First-principles data

Pd3GaBi2 [#36] / DFT (r2SCAN) / electrons per atom (filled shells, Bi 6s): 1.8 / band centre from the Fermi level (filled shells, Bi 6s): -10.96 eV / electrons per atom (filled shells, Bi 6p): 3.1 / band centre from the Fermi level (filled shells, Bi 6p): -3.19 eV